Simulation summary

Q: What does HSE06 hybrid DFT give for cubic Zn4SeS3 in P-43m, no. 215?
A: The theoretical bandgap is 2.96 eV.

Task: estimate the DFT (PBE) result for LaLuS2 in P4/mmm.
Answer: theoretical bandgap 0.00 eV

Q: What does HSE06 hybrid DFT give for monoclinic CuI in C2/m, no. 12?
A: The theoretical bandgap is 0.51 eV.
In the lab, CuI (cubic (Td)) shows a band gap of 3.12 eV (single crystal, direct).

Task: estimate the r²SCAN+rVV10+SOC result for Ag2InGa in P4/mmm.
Answer: theoretical bandgap 0.00 eV

Task: estimate the HSE06 hybrid DFT result for hexagonal Ca2La2O(BO3)2F2 in P-62m, no. 189.
Answer: theoretical bandgap 7.03 eV

Task: estimate the DD-r²SCANH with spin-orbit coupling result for monoclinic ZnAl2As4 in P21, no. 4.
Answer: theoretical bandgap 1.85 eV

Task: estimate the DFT (PBE) result for CaGa in Cmcm.
Answer: theoretical bandgap 0.00 eV

Q: What does DFT (PBE) give for orthorhombic CuBeAlS3 in C222, no. 21?
A: The theoretical bandgap is 2.05 eV.

Q: What does PBE0 give for trigonal Sc2AlN3 in P-3m1, no. 164 (under biaxial strain of +2% in the (10-10) plane)?
A: The theoretical bandgap is 2.20 eV.

Task: estimate the r2SCAN meta-GGA result for tetragonal Mn2Co4GaAs in P4/mmm, no. 123.
Answer: theoretical bandgap 0.00 eV

Task: estimate the DFT (PBEsol) result for rock salt BaS (external pressure of 2 GPa).
Answer: theoretical bandgap 1.91 eV
As measured, BaS (rock salt, Fm-3m) at ambient pressure has a band gap of 3.78 eV (indirect).

Task: estimate the DFT (PBEsol) result for rutile GeO2 in P42/mnm (+3% biaxial strain in the (001) plane, other dimensions held).
Answer: theoretical bandgap 1.09 eV
As measured, unstrained GeO2 (rutile, P42/mnm) has a band gap of 4.68 eV.

Q: What does HSE06@PBE give for rutile SnO2 (external pressure of 8 GPa)?
A: The theoretical bandgap is 3.15 eV.
In the lab, SnO2 (rutile, P42/mnm) at ambient pressure shows a band gap of 3.5 eV.

Q: What does PBE+D3(BJ) give for monoclinic WMo3S5Se3 in Pm, no. 6 (uniaxial strain ε = +1% along [010])?
A: The theoretical bandgap is 0.73 eV.

Task: estimate the r2SCAN meta-GGA result for orthorhombic Cu5Te2Br in P212121, no. 19.
Answer: theoretical bandgap 0.55 eV

Q: What does PBE0 give for trigonal MgZnO2 in P3m1, no. 156 (+3% [11-20] uniaxial strain, lateral dimensions fixed)?
A: The theoretical bandgap is 4.08 eV.
Measurements on Mg0.5Zn0.5O (alloy) find a band gap of 4.5 eV (film).